Within r2SCAN, Sc6Pd5Zn [Cmmm] is found to have an E_above_hull of 5 meV/atom, a cohesive energy per atom of 4.67 eV/atom, a density of states at the Fermi level of 0.62 per eV per atom, a Sommerfeld constant without mass enhancement of 17.5 mJ/(mol K²) and a crystallographic density D$_x$ of 6.68 g cm⁻³. Sr$_2$In$_2$Bi$_2$P [C2/m] was studied in r2SCAN+rVV10, where its E_above_hull equals 85 meV/atom, its cohesive energy per atom equals 3.22 eV/atom, its density of states at the Fermi level equals 0.27 per eV per atom, its Sommerfeld constant without mass enhancement equals 4.41 mJ/(mol K²), its crystallographic density D$_x$ equals 6.63 g cm⁻³ and its formation energy with SOC equals -0.678 eV/atom. Within r2SCAN, In$_2$GaF$_8$ [C2/m] is found to have an E_above_hull of 96 meV/atom, a cohesive energy per atom of 4.00 eV/atom, a density of states at the Fermi level of 0.09 per eV per atom, a Sommerfeld constant without mass enhancement of 2.4 mJ/(mol K²) and a crystallographic density D$_x$ of 5.47 g cm⁻³. Within r2SCAN, SrPtGe$_2$ [R$\bar{3}$m] is found to have an E_above_hull of 45 meV/atom, a cohesive energy per atom of 4.55 eV/atom, a density of states at the Fermi level of 0.30 per eV per atom, a Sommerfeld constant without mass enhancement of 2.84 mJ/(mol K²), a crystallographic density D$_x$ of 8.13 g cm⁻³ and a formation energy with SOC of -0.735 eV/atom. Ba$_2$RhPt$_3$Sn$_4$ [P$\bar{4}$m2] was studied in r2SCAN, where its E_above_hull equals 11 meV/atom, its cohesive energy per atom equals 4.77 eV/atom, its density of states at the Fermi level equals 0.54 per eV per atom, its Sommerfeld constant without mass enhancement equals 12.7 mJ/(mol K²), its crystallographic density D$_x$ equals 9.94 g cm⁻³ and its formation energy with SOC equals -0.790 eV/atom. V$_5$B$_2$As [I4/mcm] was studied in r2SCAN, where its E_above_hull equals 0.0 meV/atom, its cohesive energy per atom equals 5.60 eV/atom, its density of states at the Fermi level equals 0.33 per eV per atom, its Sommerfeld constant without mass enhancement equals 6.16 mJ/(mol K²) and its crystallographic density D$_x$ equals 6.51 g cm⁻³. Ba6Ge2Br3Cl [C2/m] was studied in r2SCAN+rVV10, where its E_above_hull equals 49 meV/atom, its cohesive energy per atom equals 3.91 eV/atom, its density of states at the Fermi level equals 0.15 per eV per atom, its Sommerfeld constant without mass enhancement equals 4.3 mJ/(mol K²) and its crystallographic density D$_x$ equals 4.52 g cm⁻³. Within r2SCAN, Ta$_2$Ni$_3$Ir$_3$ [Pmmm] is found to have an E_above_hull of 33 meV/atom, a cohesive energy per atom of 6.93 eV/atom, a density of states at the Fermi level of 0.40 per eV per atom, a Sommerfeld constant without mass enhancement of 7.52 mJ/(mol K²), a crystallographic density D$_x$ of 17.09 g cm⁻³ and a formation energy with SOC of -0.530 eV/atom.